Calculations on BaAuIn (space group P-6m2) with r2SCAN meta-GGA yield a λ at the reflectance dip of 410 nm and a reflectance at the dip minimum of 15 %.
Calculations on Rb3FeS3 (space group P21/c) with r²SCAN+rVV10 yield a bulk modulus B of 21 GPa.
Calculations on Ca3Ir4Sn4 (space group No. 217) with r2SCAN meta-GGA yield a mean Ca Bader volume of 15.6 Å³, a mean Ir Bader volume of 26.2 Å³ and a mean Sn Bader volume of 26.2 Å³.
Calculations on ScAl3(111) [Pm-3m]/Cu(111) [Fm-3m], coincidence cell 4 with r²SCAN+rVV10 yield a separation work of 3.07 J/m2, a minimum distance across the interface d_min of 2.38 Å and a V_CPD of -0.550 eV.
With r²SCAN+rVV10, we obtain for C10H8F3NO (space group No. 2) an effective electron mass at 11° to the [1−11] direction of 2.9 m_0, a m_e* at 9° from b of 3.2 m_0 and an electron effective mass m* along a direction tilted 27° from the reciprocal axis a* of 5.6 m_0.
Calculations on Ni2Pt5Cu2 (space group C2/m) with r2SCAN meta-GGA yield a ħω_p of 4.14 eV, a √⟨v_F²⟩ of 2.95 ×10⁵ m/s, a product of resistivity and mean free path of 10.5 ×10⁻¹⁶ Ω m², a plasma frequency along the direction where it is lowest of 3.81 eV, a largest intraband plasma frequency of 4.70 eV and a ρλ along the most favorable axis of 8.83 ×10⁻¹⁶ Ω m².
Calculations on YNpBr6 (space group No. 5) with r²SCAN+rVV10 yield a hole effective mass at 8° from [101] of 9.2 m_0 and a hole eff. mass (b direction) of 32 m_0.
With r2SCAN meta-GGA, we obtain for Sc4NiPt2Zn (space group No. 166) a shear modulus μ of 38.1 GPa, a Young's modulus of 104 GPa, a Poisson's ratio (μ) of 0.36, a mass density of 8.31 g/cm3, a bulk modulus −V(∂P/∂V) of 125 GPa and a universal anisotropy index A^U of 0.89.
Calculations on Gd vacancy hopping in Gd2O3 (space group No. 206) (ion charge: 3, path: the easiest) with r²SCAN on a learned potential's paths yield a migration energy ΔE_m of 2.31 eV.
With r2SCAN meta-GGA, we obtain for CoAuSn4 (space group No. 123) (remark: metallic, and in good metals electrons carry most of the heat) a Wiedemann–Franz estimate of κ_e at room temperature of 39 W/m·K, a K/G of 3.37, a longitudinal acoustic velocity of 3.50 km s⁻¹, a v_t of 1.61 km s⁻¹, a Debye velocity of 1.82 km s⁻¹, a Debye temperature θ_D of 192 K and a κ_ph,min of 0.47 W/m·K.
Calculations on substitutional Ti on the Li site (Ti(Li)) in ferroelectric LiNbO3 with DD-RSH-CAM (remark: further charges may be stable) yield a free-to-bound emission linewidth at room temperature (hole capture in charge state +2) of 0.77 eV.
With r2SCAN meta-GGA, we obtain for InTiS2 (space group No. 166) a colour parameter L* of 78, a CIE a* of -2, a b* value of 9 and a chroma in the CIE L*a*b* colour space of 9.
Calculations on LaBiO3 (space group No. 148) with r2SCAN meta-GGA yield a shear modulus μ of 25.0 GPa, a Young's modulus of 64.9 GPa, a Poisson's ratio (μ) of 0.30, a mass density of 7.60 g/cm3, a bulk modulus −V(∂P/∂V) of 45.9 GPa and a universal anisotropy index A^U of 2.3.
With r²SCAN+U, we obtain for NaMnOF2 (space group No. 63) a bulk modulus B of 85 GPa.
With r²SCAN+U, we obtain for spinel CoRh2O4 a zz component of the Co electric-field-gradient tensor in its principal axis system of 0.00 ×10²¹ V/m², a zz component of the Rh electric-field-gradient tensor in its principal axis system of -2.32 ×10²¹ V/m², a Rh quadrupolar asymmetry parameter η_Q of 0.00, a zz component of the O electric-field-gradient tensor in its principal axis system of 0.097 ×10²¹ V/m², an O quadrupolar asymmetry parameter η_Q of 0.00 and a magnitude of C_Q(O) of 0.060 MHz.
Calculations on substitutional Sn on the In site (Sn(In)) in InAlP2 (space group No. 122) (at the allowed chemical potentials that minimize its formation energy) with r²SCAN with HSE06 band edges (remark: further charges may be stable) yield a formation energy at the VBM for charge state +1 of -1.02 eV and a formation energy at the VBM for charge state -1 of 3.34 eV.
With HSE06 hybrid DFT, we obtain for a (10-10)-oriented Hf6VAs2 surface (space group No. 189) (12.7 Å thick film) an electronic density of states near the Fermi level (within about 0.2 eV) of 0.554 states/eV per atom.
With r²SCAN shifted to the HSE06 gap, we obtain for Sr4Zr4O11 (space group No. 1) a theoretical absorption edge offset above E_g of 0.16 eV, a photon energy hν at the 10 per micron onset of direct absorption of 1.72 eV, a direct-transition absorption coefficient α(589 nm) of 7.3 per μm and a η_max of an ideal 0.5 μm thick solar cell (direct transitions only) of 27.9 %.
With HSE06+D3(BJ), we obtain for AlInSi2S6 (space group No. 8) (+2.4% uniaxial deformation along [100]) a theoretical bandgap energy of 1.84 eV.
Calculations on P21/c Pt5Se4(001) on Fd-3m Si(110) with r²SCAN+rVV10 (remark: this method failed a lab check: work of separation) yield a separation work of 1.87 J/m2.
With r²SCAN+rVV10, we obtain for GaSe(0001) [P6_3/mmc]/GdVO4(100) [I4_1/amd] a separation work of 0.33 J/m2, a minimum distance across the interface d_min of 3.01 Å and an interface dipole potential step ΔV of -0.24 eV.
Calculations on LiTaS3 (space group R3c) with r2SCAN meta-GGA yield a lowest zone-centre optic mode frequency (negative when imaginary) of 62.66 cm^-1.
Calculations on O'3-NaNiO2 with vdW-DF2 yield a heat of formation of -1.44 eV/atom.
With DFT-LDA, we obtain for a (11-20)-oriented PtNi2Si4 surface (space group No. 166) (9.2 Å thick film) (remark: doubtful: it includes the strain energy of another functional's geometry) a surface energy per unit area of 1.93 J/m2.